Simulation summary

crystal & space group & case & theory & remark & result \\
\hline
SOBr$_{2}$ & P2$_{1}$/m, no. 11 & - & MACE-MPA-0+D3(BJ) (machine-learned potential) & - & volume 29 Å^3/atom \\
HgC3NH4Cl2 & P-1 & - & r²SCAN+rVV10 & - & electron effective mass m$_{n}$* (density of states) 2.3 m_0; N$_{C}$ (300 K) 8.5e+19 cm^-3; energy distance from the lowest conduction band to the next 0.71 eV; m$_{h}$ 1.6 m_0; hole density-of-states effective mass 2.5 m_0; effective density of states at the valence band edge at 300 K 9.7e+19 cm^-3 \\
Zr$_{0.55}$Ta$_{0.25}$Si$_{0.2}$ metallic glass & - & - & r2SCAN & a learned potential made the glass; not converged & absolute Seebeck coefficient at 300 K 0.5 μV K⁻¹ \\
amorphous Co71Ti15B14 & - & - & r2SCAN & a learned potential made the glass & isochoric specific heat capacity from harmonic phonons at 500 K 0.470 J/(g K); isochoric specific heat capacity from harmonic phonons at 600 K 0.477 J/(g K) \\
ZrCr$_{2}$Mn & F$\bar{4}$3m, no. 216 & - & HSE06 & without LO-TO splitting & highest optical phonon frequency at Γ 275 1/cm \\
SrCdIn$_{2}$Cl$_{6}$ & P4mm, no. 99 & - & r²SCAN+rVV10 & - & volume 31 Å^3/atom \\
Hf$_{4}$Cr & I4/m, no. 87 & on the lattice of Ta4Cr & PET-OMat-S (machine-learned potential) & - & min. optical phonon freq. at Γ (imag. as negative) 38.05 1/cm \\
1T-Sc2CCl2 & P-3m1 & - & r²SCAN+rVV10 & - & minimum scandium–carbon bond distance d$_{min}$ 2.33 Å; minimum scandium–chlorine bond distance d$_{min}$ 2.58 Å \\